DFT results

Within HSEsol, GeCN2 in P63/mmc is found to have a calculated lowest direct band-gap energy E$_{dir}$ of 1.861 eV.

Within r2SCAN meta-GGA, tetragonal Be1 Pt4 Si3 Th2 in P$\bar{4}$m2 is found to have a principal EFG component V$_{zz}$ at the Th site of 9.68 ×10²¹ V/m², an EFG asymmetry parameter η at the Th site of 0.45, a Th quadrupolar coupling magnitude of 728 MHz, a maximum thorium nuclear quadrupole resonance (NQR) frequency of 211 MHz, a principal EFG component V$_{zz}$ at the Be site of -0.11 ×10²¹ V/m² and an EFG asymmetry parameter η at the Be site of 0.00.

Within r2SCAN meta-GGA, monoclinic Bi3 La1 O12 Ti3 in Pc is found to have a hole polaron coupling constant (Froehlich alpha) of 6.28 and an average energy of the polar longitudinal-optic modes of 61 meV.

trigonal Mn6 N1 in P$\bar{3}$1m (+0.8% biaxial strain in the (0001) plane) was studied in SevenNet-l3i5 (machine-learned potential) (remark: without LO-TO splitting), where its ω$_{max}$(Γ) equals 742 cm-1.

rhombohedral Ag3 Cl8 Hg1 Na3 in R$\bar{3}$m was studied in r2SCAN meta-GGA, where its in-plane (ab) hole effective mass equals 5.3 m_e and its m*$_h$,∥c equals 2.6 m_e.

Within r2SCAN meta-GGA, trigonal C1 Ga2 O1 Ti4 in P$\bar{3}$m1 is found to have a G-modulus of 105 GPa, a Young's modulus of 258 GPa, a Poisson's ratio ν of 0.23, a crystallographic density D$_x$ of 5.64 g cm⁻³, a bulk modulus of 159 GPa and a universal anisotropy factor A$_U$ of 0.11.

monoclinic KTh$_2$(PO$_4$)$_3$ (potassium dithorium phosphate) in C2/c was studied in r2SCAN meta-GGA, where its calculated direct gap E$_g$^dir equals 5.35 eV and its calculated band gap including spin-orbit coupling equals 5.34 eV.

Within r2SCAN+rVV10 with HSE06 band edges, Ca vacancy in Ca5Al2Sb6 in Pbam (site 4g at 0.17 0.51 0, in the growth that favours it most) (remark: further charges may be stable) is found to have a defect formation enthalpy with the Fermi energy at midgap of 1.11 eV.

Within DFT (PBEsol), rhombohedral Hg6 S5 Se1 in R3m (remark: metallic, and in good metals electrons carry most of the heat; the lattice part leaves out scattering by electrons, so may be too high) is found to have a lowest Γ-point phonon frequency excluding acoustic modes (imaginary reported as negative) of 16.47 cm-1, an average κ$_L$ at 300 K of 0.831 W m⁻¹ K⁻¹, a phonon thermal conductivity κ$_{ph}$ in the plane normal to c at 300 K of 0.833 W m⁻¹ K⁻¹, a c-axis lattice thermal conductivity at 300 K of 0.827 W m⁻¹ K⁻¹ and an orientation-averaged phonon thermal conductivity at 300 K for isotopically pure material of 0.833 W m⁻¹ K⁻¹.

Within r2SCAN+U, monoclinic Ga2 Ni1 O6 Te1 in C2/c is found to have a largest local spin moment inside an integration sphere of 1.70 Bohr magnetons.

YIrSi3 in I4mm was studied in HSE06 hybrid DFT, where its lowest Γ-point phonon frequency excluding acoustic modes (imaginary reported as negative) equals 117.2 cm-1.

CdZn4Te4S in Imm2 was studied in DD-RSH-CAM with spin-orbit coupling, where its calculated bandgap equals 2.2 eV.

tetragonal Bi3 La2 Rh4 Sb1 in P$\bar{4}$m2 was studied in r2SCAN meta-GGA, where its Sb 5p partial density of states at the Fermi level per eV per Sb atom equals 0.27.

monoclinic Ag2 Cu1 F6 Ni1 in P2$_1$/c was studied in r2SCAN+U, where its principal EFG component V$_{zz}$ at the Ag site equals 2.85 ×10²¹ V/m², its EFG asymmetry parameter η at the Ag site equals 0.87, its principal EFG component V$_{zz}$ at the Cu site equals -24.8 ×10²¹ V/m², its EFG asymmetry parameter η at the Cu site equals 0.01, its Cu quadrupolar coupling magnitude equals 132 MHz and its maximum copper nuclear quadrupole resonance (NQR) frequency equals 66.1 MHz.

Within r2SCAN+rVV10 with HSE06 band edges, Co on In's site in In2TeSe2 in I41md is found to have an ε(-/0) − E$_v$ of 0.73 eV and an E$_c$ − ε(-/0) of 1.47 eV.

Cs2Rb2BeP2 in R-3m was studied in HSE06 hybrid DFT, where its directionally averaged hole effective mass (harmonic mean) equals 1.437 m_e, its G$_H$ equals 6.03 GPa, its Hill-averaged Young's modulus equals 16.00 GPa, its second-order elastic constant C$_{11}$ equals 25.98 GPa, its second-order elastic constant C$_{12}$ equals 11.21 GPa and its second-order elastic constant C$_{13}$ equals 7.67 GPa.

Within r2SCAN meta-GGA, Sn-119 Moessbauer spectrometry of orthorhombic Au9 Ca2 Sn1 Zn2 in C222 is found to have a Sn isomer shift relative to CaSnO$_3$ or SnO$_2$ of 1.78 mm/s, an electric quadrupole splitting at the tin nucleus of 0.41 mm/s, a principal EFG component V$_{zz}$ at the Sn site of -4.92 ×10²¹ V/m² and an EFG asymmetry parameter η at the Sn site of 0.22.

FeCrF6 in R-3 was studied in r2SCAN+U, where its NN Cr–F separation equals 1.91 Å and its NN Fe–F separation equals 1.94 Å.

LiGeNO in R3m was studied in DFT-LDA, where its cell volume per atom equals 11 A^3/atom.

Within r2SCAN+U+rVV10, monoclinic Eu1 I4 Mn1 in P2/m is found to have a centroid of the occupied I 5p PDOS (E$_{VBM}$ = 0) of -3.86 eV.

trigonal Ba3 Mn1 O6 Sb2 (10$\bar{1}$0) in P$\bar{3}$m1 (10.0 Å film) was studied in HSE06 hybrid DFT, where its VBM depth below vacuum equals 3.6 eV.

Within HSE06 hybrid DFT, orthorhombic B1 Cu1 S1 Se1 (110) in I2$_1$2$_1$2$_1$ (S termination above CuB, from the bulk band edges) is found to have a surface electron affinity of 3.1 eV.

h-boron nitride (0001) in P6$_3$/mmc (BN termination above BN, from the bulk band edges) was studied in r2SCAN+rVV10, where its VBM depth below vacuum equals 6.1 eV.

rhombohedral Bi6 Mo1 O12 in R$\bar{3}$ was studied in G0W0 from r2SCAN, where its calculated G₀W₀ quasiparticle band gap equals 2.75 eV.